Calculated properties

r2SCAN run on orthorhombic CaCu5P2 (#71) finished: main component Vzz of the EFG tensor at Ca = 1.03 ×10²¹ V/m², Ca quadrupolar asymmetry parameter ηQ = 0.54, magnitude of CQ(Ca) = 1.01 MHz, maximum calcium nuclear quadrupole resonance (NQR) frequency = 0.210 MHz, main component Vzz of the EFG tensor at P = -0.27 ×10²¹ V/m², P quadrupolar asymmetry parameter ηQ = 0.51
r2SCAN run on TiFeGe (Pnma) finished: main component Vzz of the EFG tensor at Ge = 1.16 ×10²¹ V/m², Ge quadrupolar asymmetry parameter ηQ = 0.69, magnitude of CQ(Ge) = 5.49 MHz, maximum germanium nuclear quadrupole resonance (NQR) frequency = 0.879 MHz
r2SCAN+rVV10 run on monoclinic C12H11ClFeO (#4) finished: main component Vzz of the EFG tensor at Cl = 35.7 ×10²¹ V/m², Cl quadrupolar asymmetry parameter ηQ = 0.01, magnitude of CQ(Cl) = 70.5 MHz, maximum chlorine nuclear quadrupole resonance (NQR) frequency = 35.2 MHz
r2SCAN run on Ba3Pt2Ga2 (Immm) finished: main component Vzz of the EFG tensor at Ga = 4.58 ×10²¹ V/m², Ga quadrupolar asymmetry parameter ηQ = 0.10, magnitude of CQ(Ga) = 18.9 MHz, maximum gallium nuclear quadrupole resonance (NQR) frequency = 9.49 MHz
r2SCAN run on tetragonal YSbO4 (#88) finished: main component Vzz of the EFG tensor at Y = -0.22 ×10²¹ V/m², Y quadrupolar asymmetry parameter ηQ = 0.00, main component Vzz of the EFG tensor at Sb = 8.97 ×10²¹ V/m², Sb quadrupolar asymmetry parameter ηQ = 0.00, magnitude of CQ(Sb) = 118 MHz, maximum antimony nuclear quadrupole resonance (NQR) frequency = 35.3 MHz
r2SCAN+rVV10 run on rhombohedral Cs6RaI8 (#148) finished: main component Vzz of the EFG tensor at Cs = -2.21 ×10²¹ V/m², Cs quadrupolar asymmetry parameter ηQ = 0.83, magnitude of CQ(Cs) = 0.183 MHz, maximum cesium nuclear quadrupole resonance (NQR) frequency = 0.036 MHz, main component Vzz of the EFG tensor at Ra = 1.02 ×10²¹ V/m², Ra quadrupolar asymmetry parameter ηQ = 0.00
r2SCAN run on tetragonal LaRh5SnP2 (#123) finished: main component Vzz of the EFG tensor at P = -3.47 ×10²¹ V/m², P quadrupolar asymmetry parameter ηQ = 0.00
r2SCAN run on AgAlO2 (I-42d) finished: main component Vzz of the EFG tensor at Ag = 7.80 ×10²¹ V/m², Ag quadrupolar asymmetry parameter ηQ = 0.00, main component Vzz of the EFG tensor at Al = -0.19 ×10²¹ V/m², Al quadrupolar asymmetry parameter ηQ = 0.00, magnitude of CQ(Al) = 0.672 MHz, maximum aluminum nuclear quadrupole resonance (NQR) frequency = 0.202 MHz
r2SCAN run on trigonal KAgSeO4 (#159) finished: main component Vzz of the EFG tensor at Se = -1.22 ×10²¹ V/m², Se quadrupolar asymmetry parameter ηQ = 0.00
r2SCAN run on tetragonal Y2PdAu (#123) finished: main component Vzz of the EFG tensor at Y = 0.09 ×10²¹ V/m², Y quadrupolar asymmetry parameter ηQ = 0.00, main component Vzz of the EFG tensor at Pd = -0.11 ×10²¹ V/m², Pd quadrupolar asymmetry parameter ηQ = 0.00
r2SCAN+rVV10 run on LiH4IO6·H2O (P-1) finished: main component Vzz of the EFG tensor at Li = 0.121 ×10²¹ V/m², Li quadrupolar asymmetry parameter ηQ = 0.44, magnitude of CQ(Li) = 0.117 MHz, maximum lithium nuclear quadrupole resonance (NQR) frequency = 0.060 MHz, main component Vzz of the EFG tensor at I = -22.3 ×10²¹ V/m², I quadrupolar asymmetry parameter ηQ = 0.12
r2SCAN run on Ca4La2As3O2 (I4/mmm) finished: main component Vzz of the EFG tensor at Ca = -4.09 ×10²¹ V/m², Ca quadrupolar asymmetry parameter ηQ = 0.27, magnitude of CQ(Ca) = 4.03 MHz, maximum calcium nuclear quadrupole resonance (NQR) frequency = 0.858 MHz, main component Vzz of the EFG tensor at La = -13.3 ×10²¹ V/m², La quadrupolar asymmetry parameter ηQ = 0.00
r2SCAN run on triclinic LiGa(PO4)F (#2) finished: main component Vzz of the EFG tensor at F = 9.92 ×10²¹ V/m², F quadrupolar asymmetry parameter ηQ = 0.71
r2SCAN run on tetragonal Ag4Au4Al (#139) finished: main component Vzz of the EFG tensor at Ag = 0.92 ×10²¹ V/m²
r2SCAN run on RuPdAs6 (C2/m) finished: main component Vzz of the EFG tensor at Ru = -1.29 ×10²¹ V/m², Ru quadrupolar asymmetry parameter ηQ = 0.92, magnitude of CQ(Ru) = 14.3 MHz, maximum ruthenium nuclear quadrupole resonance (NQR) frequency = 3.84 MHz
r2SCAN run on cubic Hf3Zn3C (#227) finished: main component Vzz of the EFG tensor at Hf = -31.2 ×10²¹ V/m², Hf quadrupolar asymmetry parameter ηQ = 0.18, magnitude of CQ(Hf) = 2541 MHz, maximum hafnium nuclear quadrupole resonance (NQR) frequency = 543 MHz, main component Vzz of the EFG tensor at C = -0.41 ×10²¹ V/m², C quadrupolar asymmetry parameter ηQ = 0.00